Hg$_3$ScC (#221)
functional: SCAN
unit cell volume: 100.5 Å³
number of formula units Z: 1

Nb$_7$TaGd$_8$O$_{32}$ (#5)
functional: r2SCAN meta-GGA
cell volume: 1218 Å³
number of formula units Z: 2
volume per atom: 12.69 Å³

rock-salt magnesium sulfide
functional: r2SCAN meta-GGA
volume of the unit cell (Z = 4): 140.0 Å³

Zn$_2$Mg$_3$O$_5$ (#12)
functional: PET-OMat-S (machine-learned potential)
unit cell volume: 197.4 Å³
number of formula units Z: 2